Calculated properties

[PET-MAD, harmonic, at constant volume, on a structure that the potential relaxed and DFT didn't] orthorhombic CaHfO [Pmmn]: MLIP harmonic C_V(298 K) = 66.6 J/(mol K)
[DFT (r2SCAN)] monoclinic Ta5Nb4In2 [C2/m]: convex hull distance ΔE_hull = 79 meV atom⁻¹, cohesive energy E_c = 6.37 eV atom⁻¹, electronic DOS g(E_F) = 0.96 per eV per atom, γ_bare = 24.8 mJ/(mol K²), ρ_calc = 12.22 g cm⁻³, SOC-corrected formation energy = 0.019 eV atom⁻¹
[DFT (r2SCAN)] CrGeON [P4/mmm]: convex hull distance ΔE_hull = 745 meV atom⁻¹, cohesive energy E_c = 4.21 eV atom⁻¹, electronic DOS g(E_F) = 0.31 per eV per atom, γ_bare = 2.92 mJ/(mol K²), ρ_calc = 6.01 g cm⁻³
[DFT (r2SCAN)] orthorhombic ordered Ag2Te0.5Se0.5 [Amm2]: convex hull distance ΔE_hull = 30 meV atom⁻¹, cohesive energy E_c = 2.80 eV atom⁻¹, electronic DOS g(E_F) = 0.012 per eV per atom, γ_bare = 0.09 mJ/(mol K²), ρ_calc = 7.75 g cm⁻³, SOC-corrected formation energy = -0.083 eV atom⁻¹
[PBEsol+DMFT] monoclinic Nb2RuIr3 [P2/m]: Sommerfeld coefficient γ = 6.786 mJ/(mol K²)
[PBEsol+DMFT] Ni4In5 [I4/mmm]: Sommerfeld coefficient γ = 16.137 mJ/(mol K²)
[PET-OMAD-S (machine-learned potential)] zinc-blende CdSe [F-43m]: average linear thermal expansion coefficient at 300 K = 3.129 10⁻⁶/K, average Grüneisen parameter at 300 K = 0.339, isobaric heat capacity C_p at T = 300 K = 48.20 J/(mol K), entropy at 298.15 K = 86.56 J/(mol K); vs expt.: CdSe (P63mc): linear thermal expansion coefficient = 3.8 10⁻⁶/K (300 K); CdSe (α, P63mc): heat capacity = 49.43 J/(mol K) (298 K), standard entropy = 86.76 J/(mol K) (298.15 K, low-temperature calorimetry)
[PBEsol+DMFT] tetragonal CoNi2Ga [P4/mmm], uniaxial [001] strain of -3%: Sommerfeld coefficient γ = 67.84 mJ/(mol K²)
[r2SCAN+U] tetragonal GaCrSbO6 [P4_2nm]: isochoric heat capacity C_V at T = 50 K = 12.6 J/(mol K), isochoric heat capacity C_V at T = 100 K = 51.3 J/(mol K), isochoric heat capacity C_V at T = 200 K = 120.6 J/(mol K), isochoric heat capacity C_V at T = 298 K = 161.1 J/(mol K), isochoric heat capacity C_V at T = 600 K = 204.3 J/(mol K), isochoric heat capacity C_V at T = 1000 K = 216.9 J/(mol K)
[DFT (r2SCAN)] Ti12CuGa3 [P4/mmm]: convex hull distance ΔE_hull = 30 meV atom⁻¹, cohesive energy E_c = 4.54 eV atom⁻¹, electronic DOS g(E_F) = 0.84 per eV per atom, γ_bare = 31.8 mJ/(mol K²), ρ_calc = 5.48 g cm⁻³
[DFT (r2SCAN)] cubic ScHfPdCu [F-43m]: convex hull distance ΔE_hull = 92 meV atom⁻¹, cohesive energy E_c = 5.05 eV atom⁻¹, electronic DOS g(E_F) = 0.68 per eV per atom, γ_bare = 6.44 mJ/(mol K²), ρ_calc = 9.34 g cm⁻³, SOC-corrected formation energy = -0.453 eV atom⁻¹
[DFT (r2SCAN)] monoclinic NaCuCrSe3 [P2_1/m]: convex hull distance ΔE_hull = 37 meV atom⁻¹, cohesive energy E_c = 3.44 eV atom⁻¹, electronic DOS g(E_F) = 0.28 per eV per atom, γ_bare = 4.02 mJ/(mol K²), ρ_calc = 4.99 g cm⁻³
[PBEsol, harmonic, at constant volume] cubic Sc3ZnO [Pm-3m]: harmonic C_v(298 K) from PBEsol = 109.0 J/(mol K)
[DFT (r2SCAN)] Sr2Pd4ZnAs3 [P-4m2]: convex hull distance ΔE_hull = 67 meV atom⁻¹, cohesive energy E_c = 3.82 eV atom⁻¹, electronic DOS g(E_F) = 0.47 per eV per atom, γ_bare = 11.2 mJ/(mol K²), ρ_calc = 7.52 g cm⁻³
[PBEsol+DMFT] hexagonal Sc3RuGa2Al3 [P-62m]: Sommerfeld coefficient γ = 10.332 mJ/(mol K²)
[PBEsol+DMFT] alpha-Sr2VO4, +3% biaxial strain in (001), no Poisson relaxation: Sommerfeld coefficient γ = 40.215 mJ/(mol K²)
[DFT (r2SCAN)] orthorhombic La2ScHfPt2 [Ibam]: convex hull distance ΔE_hull = 0.0 meV atom⁻¹, cohesive energy E_c = 5.90 eV atom⁻¹, electronic DOS g(E_F) = 0.95 per eV per atom, γ_bare = 13.44 mJ/(mol K²), ρ_calc = 9.80 g cm⁻³, SOC-corrected formation energy = -0.963 eV atom⁻¹
[PBEsol+DMFT] orthorhombic V5Cu [Cmmm]: Sommerfeld coefficient γ = 19.806 mJ/(mol K²)
[r2SCAN+rVV10] full-Heusler Sr2AuBi: vibrational entropy at 50 K = 55.6 J/(mol K), vibrational entropy at 100 K = 110.8 J/(mol K), vibrational entropy at 200 K = 175.6 J/(mol K), vibrational entropy at 298 K = 214.8 J/(mol K), vibrational entropy at 600 K = 284.0 J/(mol K), vibrational entropy at 1000 K = 334.8 J/(mol K)
[DFT (r2SCAN)] orthorhombic NbSnBi [Fddd]: convex hull distance ΔE_hull = 56 meV atom⁻¹, cohesive energy E_c = 4.05 eV atom⁻¹, electronic DOS g(E_F) = 0.39 per eV per atom, γ_bare = 2.76 mJ/(mol K²), ρ_calc = 9.93 g cm⁻³, SOC-corrected formation energy = -0.020 eV atom⁻¹
[r2SCAN+U] cubic TiV2O4 [Fd-3m]: vibrational entropy at 50 K = 3.5 J/(mol K), vibrational entropy at 100 K = 21.0 J/(mol K), vibrational entropy at 200 K = 70.7 J/(mol K), vibrational entropy at 298 K = 118.3 J/(mol K), vibrational entropy at 600 K = 222.6 J/(mol K), vibrational entropy at 1000 K = 307.3 J/(mol K)
[DFT (r2SCAN)] cubic Ca3NF3 [Pm-3m]: isochoric heat capacity C_V at T = 50 K = 21.7 J/(mol K), isochoric heat capacity C_V at T = 100 K = 73.5 J/(mol K), isochoric heat capacity C_V at T = 200 K = 131.6 J/(mol K), isochoric heat capacity C_V at T = 298 K = 151.9 J/(mol K), isochoric heat capacity C_V at T = 600 K = 168.7 J/(mol K), isochoric heat capacity C_V at T = 1000 K = 172.2 J/(mol K)
[DFT (r2SCAN)] YPt3Sn [I4mm]: convex hull distance ΔE_hull = 118 meV atom⁻¹, cohesive energy E_c = 5.74 eV atom⁻¹, electronic DOS g(E_F) = 0.47 per eV per atom, γ_bare = 5.55 mJ/(mol K²), ρ_calc = 13.04 g cm⁻³, SOC-corrected formation energy = -0.827 eV atom⁻¹
[DFT (r2SCAN)] tetragonal Y2TiNi3Ge4 [P-4m2]: convex hull distance ΔE_hull = 61 meV atom⁻¹, cohesive energy E_c = 4.96 eV atom⁻¹, electronic DOS g(E_F) = 0.43 per eV per atom, γ_bare = 10.1 mJ/(mol K²), ρ_calc = 6.92 g cm⁻³